r2SCAN+rVV10 gives mercury tin sulfide (HgSnS) [#11] a conventional cell volume of 164.9 Å³, a number of formula units Z of 2 and a volume per atom of 27.48 Å³.
r²SCAN gives Ca2CuAl3 intermetallic [#194] a conventional cell volume of 239.8 Å³, a number of atoms in the cell of 12 and a volume per atom of 19.99 Å³.
r²SCAN predicts that SrIrZn3 intermetallic [#129] has a conventional cell volume (Z = 2) of 207.2 Å³ and a volume per atom of 20.72 Å³.
r2SCAN+rVV10 gives Cr2BrCl2F [Pm] a conventional cell volume of 133.9 Å³ and a number of formula units Z of 1.
EAM (force field) predicts that Ta4FeCo intermetallic [#97] has a conventional cell volume (12 atoms) of 188.7 Å³.
PET-OMat-S (machine-learned potential) predicts that NbRh intermetallic [#51] has a conventional cell volume of 64.40 Å³, a number of atoms in the cell of 4 and a volume per atom of 16.10 Å³.
PBE0 gives barium bismuth fluoride (Ba4Bi3F17) [#148] a conventional cell volume (hexagonal axes, Z = 6) of 2278 Å³.
HSE06 gives titanium vanadium molybdenum carbide (Ti3VMoC5) [#8] a conventional cell volume (20 atoms) of 193.5 Å³ and a volume per atom of 9.675 Å³.
r²SCAN gives TiSi2O6 [#5] a conventional cell volume (Z = 2) of 257.4 Å³.
MACE-MPA-0 (machine-learned potential) gives Mn2AuIn intermetallic [#123] a conventional cell volume of 68.42 Å³ and a number of formula units Z of 1.
rev-vdW-DF2 gives AuO2F [#20] a conventional cell volume of 226.2 Å³ and a number of formula units Z of 4.
GGA-PBEsol predicts that tungsten molybdenum oxide (WMoO6) [#38] has a conventional cell volume of 223.8 Å³, a number of formula units Z of 2 and a volume per atom of 13.99 Å³.